r2SCAN meta-GGA run on ordered Ba0.5Sr0.5F2 [I41/amd] finished: ΔE_hull = 14 meV per atom, cohesive energy Ec = 5.42 eV/atom, density ρ = 4.64 g/cm^3
r2SCAN meta-GGA run on Ag4P2S7 [C2/c] finished: bulk modulus = 34 GPa
r2SCAN + SOC run on copper hafnium telluride (Cu4HfTe4) [I-42m] (remark: The undoped crystal's own electrons and holes change the coefficient by 10 μV/K or more up to 10¹⁸ per cm³ at 900 K, and the second set's often at heavier doping and lower temperature too. Those values hang on the gap, and on giving electrons and holes the same relaxation time. r2SCAN usually makes a gap too narrow. HSE06 gives these bands a gap of 1.88 eV) finished: undoped Seebeck coefficient at 900 K = 7 μV/K
r2SCAN meta-GGA run on L12 PtCu3 finished: σ_abs/V for a small spherical nanoparticle in water at λ = 400–700 nm = 18 μm²/μm³, σ_abs/V for a small spherical nanoparticle in water at λ = 700–1350 nm = 4.5 μm²/μm³
r2SCAN meta-GGA run on intermetallic Ca2Mg3Au [R-3m] finished: density ρ = 3.869 g/cm^3, average nearest-neighbour interatomic distance = 3.132 angstrom, unit cell dimension a = 5.991 angstrom, lattice constant c = 14.50 angstrom, ⟨dNN⟩ (Au site, 6-fold coordination) = 2.972 angstrom
r2SCAN meta-GGA run on niobium cobalt indium antimonide (Nb2Co2InSb) [I-42d] (remark: signs depend on the cell's orientation) finished: r63 (ionic) = 0.94 pm/V, r41 (ionic) = 0.92 pm/V
HSE06 hybrid DFT run on ordered In0.875Ga0.125P0.25As0.75 [Pmm2] finished: computed band gap Eg = 0.7 eV
r2SCAN+rVV10 run on Rb3VO3Se [R3c] finished: formation energy = -2.1 eV/atom